Computed values

r2SCAN predicts that orthorhombic Al2AuMgLa in #44 has a second-order elastic constant C44 of 49.3 GPa, a second-order elastic constant C55 of 41.1 GPa and a second-order elastic constant C66 of 45.0 GPa. r2SCAN predicts that La2Rh3Al in R-3m has a second-order elastic constant C11 of 186 GPa, a second-order elastic constant C12 of 53.9 GPa, a second-order elastic constant C13 of 89.6 GPa, a second-order elastic constant C33 of 230 GPa, a second-order elastic constant C44 of 23.0 GPa and a second-order elastic constant C14 of 5.6 GPa.